{"compound": "tetragonal FeNi2V", "space_group": "No. 123", "method": "DFT (PBEsol)", "remark": "doubtful", "electronic density of states near the Fermi level (within about 0.2 eV) [states/eV per atom]": 0.800, "mean Fermi velocity ⟨vF⟩ [10⁵ m/s]": 1.844, "degree of spin polarisation around EF [%]": -86.67, "largest local magnetic moment (spin contribution) [μB]": 1.456}
{"compound": "tetragonal C2Cr3", "space_group": "No. 127", "method": "OFR2", "electronic density of states near the Fermi level (within about 0.2 eV) [states/eV per atom]": 0.906}
{"compound": "orthorhombic Bi2HfSb", "space_group": "No. 36", "method": "DFT (PBEsol)", "electronic density of states near the Fermi level (within about 0.2 eV) [states/eV per atom]": 0.491, "polycrystalline shear modulus in the Voigt-Reuss-Hill approximation [GPa]": 37.94, "VRH Young's modulus [GPa]": 97.30, "Poisson's ratio (Voigt–Reuss–Hill average)": 0.282, "speed of sound (longitudinal, polycrystalline) [km s⁻¹]": 3.298, "polycrystalline shear wave velocity [km s⁻¹]": 1.816}
{"compound": "cubic CrGeMnV", "space_group": "No. 216", "method": "PBEsol+SOC", "remark": "doubtful", "electronic density of states near the Fermi level (within about 0.2 eV) [states/eV per atom]": 0.773, "largest local magnetic moment (spin contribution) [μB]": 1.398, "max. abs. orbital moment on a single atom [μB]": 0.018}
{"compound": "Mg3PdZn", "system": "slab model of the (110) surface, film thickness ~9 Å, plane indexed on the ordered lattice, In replacing the outermost Mg atoms", "method": "DFT (PBEsol)", "electronic density of states near the Fermi level (within about 0.2 eV) [states/eV per atom]": 0.379}
{"compound": "monoclinic AsCa3Cd2P3", "space_group": "No. 8", "method": "DFT-LDA", "electronic density of states near the Fermi level (within about 0.2 eV) [states/eV per atom]": 0.113}
{"compound": "CdMg2OTe2", "space_group": "C222", "method": "r2SCAN meta-GGA", "electronic density of states near the Fermi level (within about 0.2 eV) [states/eV per atom]": 0.032}
{"compound": "orthorhombic B2NbW", "space_group": "No. 26", "method": "HSE06 hybrid DFT", "electronic density of states near the Fermi level (within about 0.2 eV) [states/eV per atom]": 0.307}
{"compound": "tetragonal CdCo2In2MgNi2", "space_group": "No. 115", "system": "at a pressure of 2 GPa", "method": "HSE06 hybrid DFT", "electronic density of states near the Fermi level (within about 0.2 eV) [states/eV per atom]": 0.294, "degree of spin polarisation around EF [%]": -11.94, "largest local magnetic moment (spin contribution) [μB]": 1.819}
{"compound": "tetragonal Hf2NiTi", "space_group": "No. 123", "method": "r2SCAN meta-GGA", "electronic density of states near the Fermi level (within about 0.2 eV) [states/eV per atom]": 1.074, "mean Fermi velocity ⟨vF⟩ [10⁵ m/s]": 2.699}
{"compound": "cubic Ni2Ti", "space_group": "No. 227", "method": "DFT-LDA", "electronic density of states near the Fermi level (within about 0.2 eV) [states/eV per atom]": 1.369}
{"compound": "Mo2BSi", "space_group": "P63/mmc", "method": "rev-vdW-DF2", "electronic density of states near the Fermi level (within about 0.2 eV) [states/eV per atom]": 0.472}
{"compound": "monoclinic MoTa5", "space_group": "No. 12", "method": "r2SCAN meta-GGA", "electronic density of states near the Fermi level (within about 0.2 eV) [states/eV per atom]": 1.085}
{"compound": "rhombohedral C2GeSi2", "space_group": "No. 160", "system": "keeping the SnSi2C2 lattice", "method": "r²SCAN+rVV10", "electronic density of states near the Fermi level (within about 0.2 eV) [states/eV per atom]": 0.111}
{"compound": "orthorhombic PtRuW2", "space_group": "No. 47", "method": "OFR2", "electronic density of states near the Fermi level (within about 0.2 eV) [states/eV per atom]": 0.563, "mean Fermi velocity ⟨vF⟩ [10⁵ m/s]": 5.089}
{"compound": "orthorhombic CoNi3Pt3", "space_group": "No. 44", "system": "keeping the CoAu3Ni3 lattice", "method": "HSE06 hybrid DFT", "electronic density of states near the Fermi level (within about 0.2 eV) [states/eV per atom]": 0.328, "degree of spin polarisation around EF [%]": -26.53, "largest local magnetic moment (spin contribution) [μB]": 2.401}
{"compound": "orthorhombic Ag4MgTi", "space_group": "No. 65", "system": "uniaxially strained by +0.75% along [100]", "method": "r2SCAN meta-GGA", "electronic density of states near the Fermi level (within about 0.2 eV) [states/eV per atom]": 0.449, "strain energy per atom [meV per atom]": 0.537, "σ (uniaxial, tension positive) [GPa]": 1.186}
{"compound": "triclinic Br2Cl4IrLi2", "space_group": "No. 2", "system": "(001) plane strained biaxially by -1%", "method": "rev-vdW-DF2", "electronic density of states near the Fermi level (within about 0.2 eV) [states/eV per atom]": 0.790, "strain energy per atom [meV per atom]": 0.988, "mean biaxial stress (tension positive) [GPa]": -0.601}
{"compound": "hexagonal B2DyFe3", "space_group": "No. 191", "method": "OFR2", "remark": "doubtful", "electronic density of states near the Fermi level (within about 0.2 eV) [states/eV per atom]": 1.245}
{"compound": "monoclinic AgGaIn2", "space_group": "No. 8", "system": "keeping the AgIn2Sn lattice", "method": "HSE06 hybrid DFT", "electronic density of states near the Fermi level (within about 0.2 eV) [states/eV per atom]": 0.397, "mean Fermi velocity ⟨vF⟩ [10⁵ m/s]": 9.801}
{"compound": "Sr2Au2Bi", "space_group": "Immm", "method": "mBEEF", "electronic density of states near the Fermi level (within about 0.2 eV) [states/eV per atom]": 0.374}
{"compound": "tetragonal Ni2PdTa", "space_group": "No. 123", "system": "keeping the TaFeNi2 lattice", "method": "PBEsol+SOC", "electronic density of states near the Fermi level (within about 0.2 eV) [states/eV per atom]": 1.375, "largest local magnetic moment (spin contribution) [μB]": 0.000}
{"compound": "tetragonal ordered In0.5Ga0.5Bi", "space_group": "No. 122", "method": "optPBE-vdW", "electronic density of states near the Fermi level (within about 0.2 eV) [states/eV per atom]": 0.097}
{"compound": "orthorhombic CoMo3Ni2Si3", "space_group": "No. 44", "system": "(100) surface, film thickness 5.5 Å", "method": "r2SCAN meta-GGA", "electronic density of states near the Fermi level (within about 0.2 eV) [states/eV per atom]": 0.856}